Mo1 Pt3 (C2/m) was studied in r2SCAN, where its unit cell volume (24 atoms) equals 364.3 Å³.
Ag1 F6 Rb2 Sc1 (Fm3̄m) was studied in r2SCAN, where its volume of the conventional unit cell equals 685.6 Å³, its number of formula units Z equals 4 and its volume per atom equals 17.14 Å³.
Within PBEsol, Mo1 W3 (P4/mmm) is found to have a conventional cell volume of 62.40 Å³ and a number of atoms in the cell of 4.
Within optB86b-vdW, niobium pentaiodide (P1̄) is found to have a conventional cell volume (12 atoms) of 453.5 Å³.
ilmenite-type ZnSiO3 (R-3) was studied in PET-MAD-S 1.6 (machine-learned potential), where its unit cell volume (hexagonal axes, Z = 6) equals 268.5 Å³.
Ge1 La1 Pt1 Si1 (P2₁/m) was studied in PET-OMat-S (machine-learned potential), where its volume of the unit cell (8 atoms) equals 164.3 Å³.
Within SCAN, In2BP3 (P3m1) is found to have a cell volume of 124.9 Å³ and a number of atoms in the cell of 6.
Within r2SCAN, Ag2 Cu1 P1 Se4 (I4̄) is found to have a unit cell volume of 373.1 Å³ and a number of formula units Z of 2.
Cd1 Ti4 (Fmmm) was studied in PBEsol (remark: doubtful: it relaxed to a cell whose proportions differ from the given one's by over 8%), where its volume of the unit cell (Z = 4) equals 343.3 Å³.
Within SevenNet-0 (machine-learned potential), Mo1 Ta5 W6 (Immm) is found to have a cell volume V of 405.9 Å³, a number of formula units Z of 2 and a volume per atom of 16.91 Å³.
Within PET-OMat-S (machine-learned potential), Hf1 Mo1 N2 O2 (C2/m) is found to have a conventional cell volume (Z = 4) of 338.5 Å³.
Within HSE06, FePt2Cd (P4/mmm) is found to have a cell volume (4 atoms) of 62.83 Å³.
wolframite-type scandium tantalate (P2/c) was studied in r2SCAN, where its volume of the unit cell (12 atoms) equals 140.7 Å³.
Zr6RuPt2Si6 (Immm) was studied in PET-OMAD-S (machine-learned potential), where its unit cell volume (Z = 2) equals 496.7 Å³.
Within r2SCAN, F6 Mg1 Pb1 (R3̄) is found to have a unit cell volume (hexagonal axes) of 330.0 Å³ and a number of atoms in the cell of 24.
Sc6O (P-31m) was studied in HSE06, where its unit-cell volume equals 147.9 Å³ and its number of atoms in the cell equals 7.
Ge1 Pt1 Y2 (P2₁/m) was studied in r2SCAN, where its unit cell volume equals 182.8 Å³ and its number of atoms in the cell equals 8.
strontium peroxide (Immm) was studied in HSE06, where its cell volume V equals 91.32 Å³ and its number of atoms in the cell equals 6.
Within PBEsol, Br2 Hg1 I2 Zr2 (C2/m) is found to have a conventional cell volume of 439.5 Å³ and a number of atoms in the cell of 14.
Ac2 Cu1 O4 (I4/mmm) was studied in r²SCAN+U, where its cell volume V equals 221.2 Å³ and its number of atoms in the cell equals 14.
InPbTe (C2/m) was studied in rVV10, where its cell volume V equals 473.6 Å³ and its number of formula units Z equals 4.
Within PET-OMAD-S (machine-learned potential), Cu3 Zn2 (R3̄m) is found to have a cell volume (hexagonal axes, 15 atoms) of 183.4 Å³.
Co3 Ir1 Sb4 Ti4 (P4̄3m) was studied in PET-OMat-S (machine-learned potential), where its unit cell volume (Z = 1) equals 213.1 Å³ and its volume per atom equals 17.76 Å³.
Ca4Ru (Pm-3m) was studied in PBEsol, where its unit cell volume equals 165.7 Å³, its number of formula units Z equals 1 and its volume per atom equals 33.13 Å³.
Within r²SCAN+U+rVV10, Br6 Co1 Cs1 Y1 (C2) is found to have a cell volume V (Z = 2) of 676.6 Å³.
As1 P3 Sr6 (Cm) was studied in PBEsol, where its conventional cell volume (20 atoms) equals 599.6 Å³.
Within SevenNet-l3i5 (machine-learned potential), Ga1 O1 Sc3 (Pmmm) is found to have a cell volume V (Z = 1) of 85.11 Å³.
Ag1 Cu1 In2 S4 (I4̄2m) was studied in r2SCAN, where its cell volume (16 atoms) equals 364.1 Å³.
Within BEEF-vdW, Ag1 Rh5 (Cmmm) is found to have a unit cell volume of 179.0 Å³ and a number of formula units Z of 2.
β-silicon nitride was studied in PET-OMat-S (machine-learned potential), where its volume of the conventional unit cell (14 atoms) equals 148.6 Å³ and its volume per atom equals 10.62 Å³.
Within r²SCAN+rVV10, ScIn3Se6 (P21/m) is found to have a conventional cell volume of 528.0 Å³, a number of formula units Z of 2 and a volume per atom of 26.40 Å³.
La1 Rh1 Sn2 (Cmcm) was studied in r2SCAN, where its volume of the conventional unit cell (16 atoms) equals 398.7 Å³.